lithium yttrium tetraphosphate (LiYP4O12) in C2/c by DFT (r2SCAN) => mean onsite force constant of the lithium atoms 68 N/m, mean onsite force constant of the yttrium atoms 205 N/m, mean onsite force constant of the phosphorus atoms 1045 N/m, mean onsite force constant of the oxygen atoms 395 N/m
NiRuZnZr in Pmmm by DFT (r2SCAN) => maximum ρλ over the transport axes 37.5 ×10⁻¹⁶ Ω m²
BiPd3 in Pmmn by DFT (r2SCAN) => lowest zone-center optical phonon frequency (negative if imaginary) 58.59 1/cm
BiFeIrO6 in P-31c by DFT (r2SCAN) => calculated energy band gap 0.00 eV
BaRh2Sb2 in I4/mmm by PET-MAD-S 1.6 (machine-learned potential) => isotropic shear modulus μ (Hill approximation) 20.79 GPa, aggregate Young's modulus Y (VRH) 55.25 GPa, elastic stiffness coefficient c11 97.55 GPa, elastic stiffness coefficient c12 32.57 GPa, elastic stiffness coefficient c13 46.30 GPa, elastic stiffness coefficient c33 54.69 GPa
Hf6PtIn2 in P-62m by DFT (r2SCAN) => interband ε2 at 0.5 eV 38, interband ε2 at 0.75 eV 32, interband ε2 at 1 eV 22, interband ε2 at 1.25 eV 19, interband ε2 at 1.5 eV 19, interband ε2 at 2 eV 19
BaCa2Cu3O9SrTl in Pm by hybrid DFT (HSE06) => max abs(m) in Cu atomic spheres 0.57 μB
tetragonal pentatungsten trisilicide, +1.6% biaxial strain in the (110) plane, other dimensions held by r2SCAN+SOC => density of states within about 0.4 eV of the Fermi energy 0.567 states/eV per atom
Cs2AgYF6 in Fm-3m by DFT (r2SCAN) => ΔHf -3.22 eV per atom
AlSiTe3 in P-31m by r2SCAN + SOC (remark: The undoped crystal's own electrons and holes change the coefficient by 10 μV/K or more up to 10¹⁸ per cm³ at 900 K, and the second set's often at heavier doping and lower temperature too. Those values hang on the gap, and on giving electrons and holes the same relaxation time. r2SCAN usually makes a gap too narrow. HSE06 gives these bands a gap of 1.47 eV) => S (undoped, 600 K) -256 μV/K, S (undoped, 900 K) -308 μV/K
BiF11La2 in Ibam by DFT (r2SCAN) => bulk modulus 62.9 GPa
Ni7Pt in Fm-3m by DFT (r2SCAN) => ΔHf -0.04 eV per atom